tetragonal ScNiBN (P4/nmm) / r²SCAN / N-site V$_{zz}$: -2.06 ×10²¹ V/m² / N-site field-gradient asymmetry parameter: 0.00 / N NQCC (absolute value): 1.02 MHz / highest pure quadrupole resonance frequency of nitrogen: 0.765 MHz
monoclinic AgSeO3 (P21/m) / r²SCAN / atomic volume: 12 Å^3/atom
a-Si$_{0.9}$Zn$_{0.1}$O$_{1.9}$/gallium nitride interface / r²SCAN with hybrid band edges (remark: a learned potential made the glass; this method failed a lab check: barrier for electrons) / electron injection barrier: 3.19 eV
tetragonal Fe$_2$NbGa (P4/mmm) / r²SCAN / magnetization M: 0.0 μB/atom
glassy C$_{51}$H$_{49}$ (mass density 2.168 g cm⁻³) / r²SCAN+rVV10 (remark: a learned potential made the glass; the glass is under strong stress) / electronic dielectric constant: 4.48 / zero-frequency dielectric constant: 4.64
AuZn6Ga2 (Immm) / r²SCAN / CIE 1976 lightness: 86 / redness (a*): 6 / b* value: -1 / chroma (C*$_{ab}$): 6
tetragonal Cs$_2$KHTe (P4/mmm) / r²SCAN+rVV10 / hull distance: 45 meV atom⁻¹ / cohesive energy of the solid: 2.32 eV atom⁻¹ / calculated density: 3.90 g/cc / ΔH$_f$ (incl. SOC): -0.853 eV atom⁻¹
Sr3Al2O6 (I4/mmm), (101) surface, ending in AlO over O, from the bulk band edges / HSE06 / VBM depth below vacuum: 5.1 eV
tetragonal CaCu$_2$O$_2$ (I4$_1$/amd) / r²SCAN shifted to the HSE06 gap / calculated energy difference ΔE (absorption onset minus band gap): 0.01 eV / photon energy at which the direct absorption coefficient reaches 10 μm⁻¹: 3.28 eV / direct optical absorption coefficient α at λ = 589 nm: 0.00 per μm / ideal solar cell efficiency for a 0.5 μm thick absorber with direct absorption only: 7.6 %
rhombohedral Cs$_2$LiScCl$_6$ (R$\bar{3}$m), 300 K / r²SCAN+rVV10 / frequency at which the normalised accumulated lattice thermal conductivity reaches 50%: 29 1/cm / frequency at which the normalised accumulated lattice thermal conductivity reaches 90%: 83 1/cm
AgMg2GeSe4 (I-42m) / r²SCAN+rVV10 / Ag-site V$_{zz}$: 2.76 ×10²¹ V/m² / Ag-site field-gradient asymmetry parameter: 0.00 / Mg-site V$_{zz}$: 0.34 ×10²¹ V/m² / Mg-site field-gradient asymmetry parameter: 0.00 / Mg NQCC (absolute value): 1.62 MHz / highest pure quadrupole resonance frequency of magnesium: 0.487 MHz
orthorhombic AgCu$_2$PS$_4$ (Pmn2$_1$), As substituting for S, Wyckoff site 4b, x = 0.22, y = 0.66, z = 0.63, growth conditions minimizing the defect formation energy / r²SCAN with HSE06 band edges / energy of defect formation with the Fermi level at the gap centre: 0.85 eV
Zr2PtAl3 (P63/mmc) / r²SCAN / minimum Pt–Al interatomic distance: 2.61 Å / shortest Zr–Zr distance: 3.06 Å
TiSe2 (R-3m) / r²SCAN+rVV10 / 11 component of the elastic stiffness tensor in Voigt notation: 113 GPa / 12 component of the elastic stiffness tensor in Voigt notation: 25.2 GPa / 13 component of the elastic stiffness tensor in Voigt notation: 10.1 GPa / 33 component of the elastic stiffness tensor in Voigt notation: 39.1 GPa / 44 component of the elastic stiffness tensor in Voigt notation: 4.5 GPa / 14 component of the elastic stiffness tensor in Voigt notation: -1.1 GPa
rhombohedral CmAuAl$_4$Ge$_2$ (R$\bar{3}$m) / r²SCAN / Drude plasma frequency: 3.71 eV / root mean square (RMS) electron velocity on the Fermi surface: 7.62 ×10⁵ m/s / λ × ρ$_0$: 28.1 ×10⁻¹⁶ Ω m² / minimum plasma frequency: 1.70 eV / ħω_p (max): 4.39 eV / ρ × λ (best axis): 20.1 ×10⁻¹⁶ Ω m²
KCrP2S7 (C2) / r²SCAN / K$_0$: 21 GPa